First-principles data

SrRuAsF (P4/nmm) was studied in r²SCAN, where its absorption cross section per unit volume of a small sphere in water from 400 to 700 nm equals 15 μm²/μm³ and its absorption cross section per unit volume of a small sphere in water from 700 to 1350 nm equals 3.4 μm²/μm³.

Se₀.₃₁Sb₀.₃As₀.₂₂Te₀.₁₇ glass was studied in r²SCAN with HSE06's shift (remark: a learned potential made the glass), where its refractive index at 1550 nm equals 3.920.

Within r²SCAN, CuCo(PO₄)₂ (P2₁/m) is found to have a convex hull distance ΔE_hull of 68 meV per atom, an atomisation energy per atom of 4.88 eV atom⁻¹ and a mass density of 3.65 g cm⁻³.

Within r²SCAN, MgAl₆O₁₀ (Cm) is found to have a mean net atomic charge of Mg from Bader analysis of 1.74 e, a mean net atomic charge of Al from Bader analysis of 2.58 e and a mean net atomic charge of O from Bader analysis of -1.72 e.

the (001) Ag₂CdSiTe₃S surface (Cm) was studied in r²SCAN+rVV10, where its surface energy σ equals 0.4 J/m2.

Within r²SCAN+rVV10, Tl4Dy3TmS8 (R-3m) is found to have an n-type DOS effective mass of 1.7 mₑ, an effective density of states for electrons at T = 300 K of 5.7e+19 per cm³, a ΔE to next CB of 0.00 eV, a hole effective mass of 0.36 mₑ, a density of states effective mass of holes of 0.41 mₑ and a hole effective density of states (Nv) at 300 K of 6.5e+18 per cm³.

CsNaTl2Br8 (I-4) was studied in HSE, where its calculated direct band gap equals 2.63 eV, its calculated band gap with SOC equals 2.52 eV and its calculated minimum direct band gap with spin-orbit coupling equals 2.52 eV.

Within r²SCAN+rVV10 shifted to the HSE06 gap, USnSe₃ (P2₁/m) is found to have a calculated optical absorption onset relative to E_g of 0.13 eV, a threshold energy for direct absorption of 10 per micrometer of 1.55 eV, a coefficient of direct absorption for 589 nm light of 15 per μm and an ideal solar conversion efficiency of a 0.5 micron thick PV cell without phonon-assisted absorption of 28.1 %.

Within r²SCAN, Ni₁₅Al₄Ge (P4/mmm) is found to have a Ge 4p PDOS per atom integrated over occupied states of 3.0 and a band center ε_4p − E_F of occupied Ge states of -4.99 eV.

The 119Sn Mössbauer resonance in Nb₆SnSb (Amm2) was studied in r²SCAN, where its isomer shift (IS) at the Sn site relative to CaSnO₃ or SnO₂ equals 1.44 mm/s, its quadrupole splitting (QS) at the Sn site equals -0.15 mm/s, its electric field gradient (EFG) V_zz at tin nuclei equals 1.65 ×10²¹ V/m² and its asymmetry parameter η of the Sn EFG tensor equals 0.72.

RuCoCu₂Al₆ (P3m1) was studied in HSE (remark: without LO-TO splitting), where its maximum zone-center phonon frequency (no LO-TO splitting) equals 396 1/cm.

Ta2CrRh (P4/mmm) was studied in r²SCAN, where its L* equals 80, its color coordinate a* equals 0.00, its CIELAB yellow-blue coordinate b* equals 1 and its chroma (C*_ab) equals 1.

A neutral S monovacancy in tavorite-type HFeSO₅ (32 atoms per supercell) was studied in B1WC (remark: not the ground state), where its calculated largest eigenvalue gap in the neighborhood of the Fermi level equals 0.729 eV, its calculated energy separation between the highest filled and lowest empty states equals 0.373 eV, its total spin moment per cell equals 18 μB and its max. atomic spin moment m_s equals 4.113 μB.

CaY2Al9 (R-3m) was studied in r²SCAN, where its L* equals 84, its color coordinate a* equals 3, its CIELAB yellow-blue coordinate b* equals 0.00 and its chroma (C*_ab) equals 3.

Within r²SCAN shifted to the HSE06 gap, K₂SiH₅F (I4mm) is found to have a zero-frequency electronic refractive index of 1.61, an optical permittivity ε_opt of 2.59, a refractive index at 589 nm of 1.64, a long-wavelength refractive-index anisotropy of 0.029, a birefringence at 589 nm of 0.034 and a V-number of 36.

Within r²SCAN, Sr₃Au₃Sn₂ (Cmcm) is found to have a hyperbolic spectral bandwidth Δ(ħω) of 0.00 eV and an interband ε_2 averaged over 800–2500 nm of 24.

Within r²SCAN, MgIn₂HfO₆ (R3) (temperature: 300 K) is found to have a lattice contribution to the thermal conductivity parallel to a of 7.7 W/m-K, a lattice thermal conductivity along the b axis of 7.7 W/m-K and a lattice thermal conductivity along the c axis of 8.1 W/m-K.

Within r²SCAN, PdAu7 (Fm-3m) is found to have an imaginary part of the interband dielectric function at 0.5 eV of 139, an imaginary part of the interband dielectric function at 0.75 eV of 30, an imaginary part of the interband dielectric function at 1 eV of 14, an imaginary part of the interband dielectric function at 1.25 eV of 14, an imaginary part of the interband dielectric function at 1.5 eV of 12 and an imaginary part of the interband dielectric function at 2 eV of 8.8.

nickel(II) pyrovanadate (C2/m) was studied in HSE, where its maximum absolute site-projected moment within Ni spheres equals 1.72 μB.

Within r²SCAN, MgAg₁₄Ge (Amm2) is found to have an Ag 4d PDOS per atom integrated over occupied states of 9.9, a band center ε_4d − E_F of occupied Ag states of -4.82 eV, a Ge 4s PDOS per atom integrated over occupied states of 1.8, a band center ε_4s − E_F of occupied Ge states of -8.30 eV, a Ge 4p PDOS per atom integrated over occupied states of 3.4 and a band center ε_4p − E_F of occupied Ge states of -3.25 eV.

Within r²SCAN, TaVRh2 (P4/mmm) is found to have an electronic density of states N(E_F) with SO coupling of 0.53 per eV per atom and a cohesive energy with SOC of 6.13 eV atom⁻¹.

A Ga dopant on a Ge site in Cd₂GeAs₄ (Pnma) (site fraction 1/4) was studied in HSE (remark: doubtful: it includes the strain energy of another functional's geometry), where its ΔE_sub equals 0.0 eV.

Y₃Ni₄P₄ (Immm) was studied in r²SCAN, where its Re ε_r at 633 nm wavelength equals 2.5 and its imaginary part of the dielectric function at 633 nm equals 14.

Cs2KAlAs2 (Ibam) was studied in r²SCAN+rVV10 shifted to the HSE06 gap, where its zero-frequency electronic refractive index equals 2.52, its optical permittivity ε_opt equals 6.37, its refractive index at 589 nm equals 3.05, its long-wavelength refractive-index anisotropy equals 0.087, its birefringence at 589 nm equals 0.107 and its threshold energy for direct absorption of 1 per micrometer equals 1.98 eV.

Within r²SCAN+rVV10 shifted to the HSE06 gap, Rb₂Nb₂P₂S₁₁ (P2₁/m) is found to have a n(589 nm) nearly ⊥ bc of 2.35, a refractive index n for 589 nm light polarised at 4° to the c axis of 2.47 and a refractive index at 589 nm for light polarized along b of 2.55.

TiCu3 (Pm-3m) was studied in GGA-PBEsol, where its mean atomic volume equals 13 Å³/atom.

the (101̄0) Cr₃Nb₉S₁₆ surface (P6̄) was studied in r²SCAN, where its surface energy σ equals 0.6 J/m2.

Within r²SCAN shifted to the HSE06 gap, Ca₃Cu₂Zn₂P₄ (P3̄m1) is found to have a zero-frequency electronic refractive index of 3.13, an optical permittivity ε_opt of 9.79, a refractive index at 589 nm of 3.70, a long-wavelength refractive-index anisotropy of 0.158, a birefringence at 589 nm of 0.298 and a threshold energy for direct absorption of 1 per micrometer of 2.30 eV.

Within r²SCAN+rVV10, LaOsP (P4/nmm) is found to have a total magnetic moment per atom of 0.0 μ_B/atom.

HfZrCSe (P6̄m2) was studied in LDA, where its mean atomic volume equals 15 Å³/atom.

TaNb₂Se₆ (C2/m) was studied in r²SCAN+rVV10, where its Ta 5d contribution to N(E_F) in states per eV per Ta atom equals 0.59, its Nb 4d contribution to N(E_F) in states per eV per Nb atom equals 1.01 and its Se 4p contribution to N(E_F) in states per eV per Se atom equals 0.17.

Hf₂TiSi₂ (P4/mbm) was studied in LDA (remark: doubtful: it includes the strain energy of another functional's geometry), where its ΔH_f equals -0.8 eV atom⁻¹.